Calculated properties

Task: estimate the r2SCAN meta-GGA result for Y3Mg3CuAuZn (P-6).
Answer: energy above the convex hull 2 meV/atom, cohesive energy of the solid 3.35 eV atom⁻¹, density of states at the Fermi level 0.82 per eV per atom, unrenormalised electronic heat capacity coefficient 17.28 mJ/(mol K²), D_calc 5.52 g/cc and energy of formation including the spin-orbit interaction -0.438 eV atom⁻¹

Q: What does r2SCAN meta-GGA give for Ni4RhAl5 (P4/mmm)?
A: The energy above the convex hull is 11 meV/atom, the cohesive energy of the solid is 4.96 eV atom⁻¹, the density of states at the Fermi level is 0.37 per eV per atom, the unrenormalised electronic heat capacity coefficient is 8.8 mJ/(mol K²) and the D_calc is 6.51 g/cc.

Task: estimate the r2SCAN meta-GGA result for ScTi3Co4 (P4/mmm).
Answer: energy above the convex hull 18 meV/atom, cohesive energy of the solid 5.00 eV atom⁻¹, density of states at the Fermi level 0.47 per eV per atom, unrenormalised electronic heat capacity coefficient 8.88 mJ/(mol K²) and D_calc 6.35 g/cc

Q: What does r2SCAN meta-GGA give for Ti4Au2In5 (P2/m)?
A: The energy above the convex hull is 46 meV/atom, the cohesive energy of the solid is 3.71 eV atom⁻¹, the density of states at the Fermi level is 0.44 per eV per atom, the unrenormalised electronic heat capacity coefficient is 11.4 mJ/(mol K²), the D_calc is 8.95 g/cc and the energy of formation including the spin-orbit interaction is -0.311 eV atom⁻¹.

Task: estimate the r2SCAN meta-GGA result for Mg2Pd3P (R-3m).
Answer: energy above the convex hull 56 meV/atom, cohesive energy of the solid 3.83 eV atom⁻¹, density of states at the Fermi level 0.50 per eV per atom, unrenormalised electronic heat capacity coefficient 7.14 mJ/(mol K²) and D_calc 6.98 g/cc

Task: estimate the r2SCAN meta-GGA result for YSc2Zr (Amm2).
Answer: energy above the convex hull 92 meV/atom, cohesive energy of the solid 4.38 eV atom⁻¹, density of states at the Fermi level 1.36 per eV per atom, unrenormalised electronic heat capacity coefficient 12.80 mJ/(mol K²) and D_calc 4.31 g/cc

Q: What does r2SCAN meta-GGA give for Sr6InAl2 (Immm)?
A: The energy above the convex hull is 59 meV/atom, the cohesive energy of the solid is 2.47 eV atom⁻¹, the density of states at the Fermi level is 0.63 per eV per atom, the unrenormalised electronic heat capacity coefficient is 13.41 mJ/(mol K²) and the D_calc is 3.24 g/cc.

Q: What does r2SCAN meta-GGA give for Sc4InSnC2 (P-6m2)?
A: The energy above the convex hull is 3 meV/atom, the cohesive energy of the solid is 5.36 eV atom⁻¹, the density of states at the Fermi level is 0.19 per eV per atom, the unrenormalised electronic heat capacity coefficient is 3.52 mJ/(mol K²), the D_calc is 4.94 g/cc and the energy of formation including the spin-orbit interaction is -0.735 eV atom⁻¹.

Task: estimate the r2SCAN meta-GGA result for WCo2Pt (I-4m2).
Answer: energy above the convex hull 77 meV/atom, cohesive energy of the solid 5.83 eV atom⁻¹, density of states at the Fermi level 0.53 per eV per atom, unrenormalised electronic heat capacity coefficient 4.96 mJ/(mol K²), D_calc 15.84 g/cc and energy of formation including the spin-orbit interaction -0.050 eV atom⁻¹

Q: What does r2SCAN meta-GGA give for Sr2YAgCu2O7 (Ima2)?
A: The energy above the convex hull is 77 meV/atom, the cohesive energy of the solid is 4.89 eV atom⁻¹, the density of states at the Fermi level is 0.15 per eV per atom, the unrenormalised electronic heat capacity coefficient is 4.7 mJ/(mol K²) and the D_calc is 6.02 g/cc.

Task: estimate the r2SCAN meta-GGA result for Mg2TaNb3N6 (C2/m).
Answer: energy above the convex hull 106 meV/atom, cohesive energy of the solid 6.23 eV atom⁻¹, density of states at the Fermi level 0.09 per eV per atom, unrenormalised electronic heat capacity coefficient 2.6 mJ/(mol K²), D_calc 7.89 g/cc and energy of formation including the spin-orbit interaction -1.280 eV atom⁻¹

Q: What does r2SCAN meta-GGA give for MoCr22C6 (Fm-3m)?
A: The energy above the convex hull is 128 meV/atom, the cohesive energy of the solid is 4.30 eV atom⁻¹, the density of states at the Fermi level is 0.60 per eV per atom, the unrenormalised electronic heat capacity coefficient is 41.5 mJ/(mol K²) and the D_calc is 7.08 g/cc.

Task: estimate the r2SCAN meta-GGA result for Gd5Au2Sb (I4/mcm).
Answer: energy above the convex hull 12 meV/atom, cohesive energy of the solid 4.50 eV atom⁻¹, density of states at the Fermi level 0.91 per eV per atom, unrenormalised electronic heat capacity coefficient 17.12 mJ/(mol K²), D_calc 9.90 g/cc and energy of formation including the spin-orbit interaction -0.838 eV atom⁻¹

Q: What does r2SCAN meta-GGA give for YAg3In2 (C2/m)?
A: The energy above the convex hull is 32 meV/atom, the cohesive energy of the solid is 3.20 eV atom⁻¹, the density of states at the Fermi level is 0.39 per eV per atom, the unrenormalised electronic heat capacity coefficient is 5.58 mJ/(mol K²) and the D_calc is 8.32 g/cc.

Task: estimate the r2SCAN meta-GGA result for Sr2InTcO6 (P21/c).
Answer: energy above the convex hull 12 meV/atom, cohesive energy of the solid 5.30 eV atom⁻¹, density of states at the Fermi level 0.08 per eV per atom, unrenormalised electronic heat capacity coefficient 1.9 mJ/(mol K²) and D_calc 6.13 g/cc

Task: estimate the r2SCAN meta-GGA result for AgSbSeS (P4/mmm).
Answer: energy above the convex hull 116 meV/atom, cohesive energy of the solid 2.86 eV atom⁻¹, density of states at the Fermi level 0.23 per eV per atom, unrenormalised electronic heat capacity coefficient 2.12 mJ/(mol K²), D_calc 6.38 g/cc and energy of formation including the spin-orbit interaction -0.133 eV atom⁻¹

Task: estimate the r2SCAN meta-GGA result for Fe5Ir (Cmmm).
Answer: energy above the convex hull 2 meV/atom, cohesive energy of the solid 5.19 eV atom⁻¹, density of states at the Fermi level 0.47 per eV per atom, unrenormalised electronic heat capacity coefficient 6.72 mJ/(mol K²), D_calc 10.55 g/cc and energy of formation including the spin-orbit interaction -0.120 eV atom⁻¹

Q: What does r2SCAN meta-GGA give for SrAg2P2 (I4/mmm)?
A: The energy above the convex hull is 71 meV/atom, the cohesive energy of the solid is 3.37 eV atom⁻¹, the density of states at the Fermi level is 0.30 per eV per atom, the unrenormalised electronic heat capacity coefficient is 3.55 mJ/(mol K²) and the D_calc is 6.03 g/cc.

Task: estimate the r2SCAN meta-GGA result for SrMgZrPt2 (I-4m2).
Answer: energy above the convex hull 87 meV/atom, cohesive energy of the solid 4.99 eV atom⁻¹, density of states at the Fermi level 0.75 per eV per atom, unrenormalised electronic heat capacity coefficient 8.80 mJ/(mol K²), D_calc 8.68 g/cc and energy of formation including the spin-orbit interaction -0.861 eV atom⁻¹

Q: What does r2SCAN meta-GGA give for Ca3IrIn3Ge2 (P-62m)?
A: The energy above the convex hull is 34 meV/atom, the cohesive energy of the solid is 3.78 eV atom⁻¹, the density of states at the Fermi level is 0.66 per eV per atom, the unrenormalised electronic heat capacity coefficient is 13.95 mJ/(mol K²), the D_calc is 6.51 g/cc and the energy of formation including the spin-orbit interaction is -0.633 eV atom⁻¹.

Task: estimate the r2SCAN meta-GGA result for Ti2NbPd (P4/mmm).
Answer: energy above the convex hull 16 meV/atom, cohesive energy of the solid 5.30 eV atom⁻¹, density of states at the Fermi level 0.78 per eV per atom, unrenormalised electronic heat capacity coefficient 7.32 mJ/(mol K²) and D_calc 7.47 g/cc

Q: What does r2SCAN meta-GGA give for Y5Ru4Rh (P4/mmm)?
A: The energy above the convex hull is 22 meV/atom, the cohesive energy of the solid is 5.54 eV atom⁻¹, the density of states at the Fermi level is 0.53 per eV per atom, the unrenormalised electronic heat capacity coefficient is 12.4 mJ/(mol K²) and the D_calc is 8.07 g/cc.

Task: estimate the r2SCAN meta-GGA result for La3Ni2Ga3 (C2/m).
Answer: energy above the convex hull 45 meV/atom, cohesive energy of the solid 4.29 eV atom⁻¹, density of states at the Fermi level 0.69 per eV per atom, unrenormalised electronic heat capacity coefficient 12.96 mJ/(mol K²) and D_calc 6.92 g/cc

Task: estimate the r2SCAN meta-GGA result for MgHf2Zr (P4/mmm).
Answer: energy above the convex hull 93 meV/atom, cohesive energy of the solid 4.95 eV atom⁻¹, density of states at the Fermi level 0.97 per eV per atom, unrenormalised electronic heat capacity coefficient 9.12 mJ/(mol K²), D_calc 8.71 g/cc and energy of formation including the spin-orbit interaction 0.078 eV atom⁻¹